First-principles data

r2SCAN meta-GGA predicts that Sc5Mo2C7 in Cmmm, #65 has a volume of the unit cell of 352.0 Å³ and a number of atoms in the cell of 28.

vdW-DF3-opt2 predicts that BaH2 in Pnma has a volume of the unit cell (12 atoms) of 215.5 Å³.

r2SCAN meta-GGA gives Ni7Pt4 in P-1, #2 a volume of the unit cell (Z = 1) of 138.3 Å³.

rev-vdW-DF2 predicts that InSeBr (indium selenide bromide) in P63mc, #186 has a volume of the unit cell (6 atoms) of 171.4 Å³.

DFT (PBEsol) predicts that Zr4MoGa in P4/mcc has a volume of the unit cell (12 atoms) of 240.2 Å³.

SevenNet-l3i5 (machine-learned potential) predicts that RbNiF6 in R-3m, #166 has a volume of the unit cell (hexagonal axes) of 377.9 Å³, a number of atoms in the cell of 24 and a volume per atom of 15.75 Å³.

HSE06 hybrid DFT gives zinc-blende AlAs in F-43m a volume of the unit cell of 183.7 Å³, a number of formula units Z of 4 and a volume per atom of 22.96 Å³.

r2SCAN meta-GGA predicts that KB5C in P4/nmm, #129 has a volume of the unit cell (Z = 2) of 139.9 Å³ and a volume per atom of 9.990 Å³.

r2SCAN meta-GGA gives Na4SnGe2S6 in C2, #5 a volume of the unit cell (26 atoms) of 587.9 Å³.

r2SCAN+rVV10 predicts that Pb3CdTe4 in R-3m has a volume of the unit cell (hexagonal axes, Z = 3) of 777.4 Å³.

r2SCAN+U+rVV10 predicts that K2Cu(C2O4)2·4H2O in P21/c, #14 has a volume of the unit cell of 561.6 Å³, a number of atoms in the cell of 54 and a volume per atom of 10.40 Å³.

r2SCAN+rVV10 predicts that TlAgLu2Se4 in R-3m, #166 has a volume of the unit cell (hexagonal axes) of 607.2 Å³, a number of atoms in the cell of 24 and a volume per atom of 25.30 Å³.

DFT (PBEsol) predicts that TaVO5 in P2/m, #10 has a volume of the unit cell of 174.6 Å³, a number of atoms in the cell of 14 and a volume per atom of 12.47 Å³.

PET-OMAD-S (machine-learned potential) gives ZrNbW in Imma, #74 a volume of the unit cell (12 atoms) of 226.1 Å³ and a volume per atom of 18.84 Å³.

r2SCAN meta-GGA predicts that Li4MnPd5 in P4/mmm, #123 (remark: not the ground state) has a volume of the unit cell of 134.1 Å³ and a number of formula units Z of 1.

PET-OMat-S (machine-learned potential) gives Zr2Nb3N5 in P-6m2, #187 a volume of the unit cell of 115.8 Å³ and a number of atoms in the cell of 10.

r2SCAN+rVV10 gives CsKTiSe3 in C2/m, #12 a volume of the unit cell (Z = 4) of 824.9 Å³.

r2SCAN meta-GGA predicts that KLaTi2O6 in I-42m, #121 has a volume of the unit cell of 237.4 Å³, a number of atoms in the cell of 20 and a volume per atom of 11.87 Å³.

PET-OMAD-S (machine-learned potential) predicts that Na3LiTe2 in Pn-3m, #224 has a volume of the unit cell (12 atoms) of 356.7 Å³.

MS2 predicts that VNi in P4/mmm, #123 has a volume of the unit cell of 22.98 Å³ and a number of atoms in the cell of 2.

DFT (PBEsol) gives VNbO4 in F222, #22 a volume of the unit cell of 286.8 Å³ and a number of formula units Z of 4.

PET-MAD-S 1.6 (machine-learned potential) predicts that Ca2Ag2Al3Ga3 in C2, #5 has a volume of the unit cell of 399.0 Å³, a number of formula units Z of 2 and a volume per atom of 19.95 Å³.

DFT (PBEsol) predicts that YMnO3 in P63cm has a volume of the unit cell (30 atoms) of 362.1 Å³.

PBEsol+U predicts that FeAsSe in P21/c, #14 has a volume of the unit cell of 183.0 Å³ and a number of formula units Z of 4.